[GGA-PBEsol] HfTaInAl (P4mm): cell volume = 74.07 Å³, number of atoms in the cell = 4, volume per atom = 18.52 Å³
[PET-OMAD-S (machine-learned potential)] SnSi3 (Cm): cell volume = 370.3 Å³, number of formula units Z = 4